Computed values

With r2SCAN, we obtain for Y₂Zn₃ (space group Immm, no. 71) a volumetric mass density of 5.90 g cm⁻³, an energy relative to competing phases of 75 meV per atom, a cohesive energy of 2.88 eV per atom and a D(E_F) of 0.78 per eV per atom.
With PBEsol, we obtain for Na₂ZnGeTe₄ (space group I-4, no. 82) (remark: doubtful) an average high-frequency dielectric constant of 7.620 and a n_∞ (orientational average) of 2.760.
With r2SCAN, we obtain for NaBaPdF₆ (space group C2, no. 5) a magnetic polarization J of 0.076 T.
With r2SCAN, we obtain for Ti6AgBi (space group Amm2) a N(E_F) with SOC of 0.72 per eV per atom.
Calculations on CoNi2CuN (space group P4/mmm) with r2SCAN yield a free-carrier plasma energy without interband screening of 3.21 eV, a smallest principal Drude plasma energy ħω_p of 2.97 eV, a first (lowest) plasmon energy of 12.21 eV, a localized surface plasmon resonance quality factor −ε_1/ε_2 at 633 nm of 0.10, an α_s (opaque sample) of 48 % and a visible light transmittance of a 10 nm film of 39 %.
Calculations on HfS₂ (space group P6₃/mmc, no. 194) with r²SCAN+rVV10 yield a formation energy of -1.78 eV per atom.
With HSE06, we obtain for B3PAsSb (space group P3m1) a calculated minimum direct band gap of 2.205 eV and a directionally averaged hole effective mass (harmonic mean) of 0.243 m₀.
Calculations on Ti2VIn (space group P4/mmm) with r2SCAN yield a volumetric mass density of 6.24 g cm⁻³.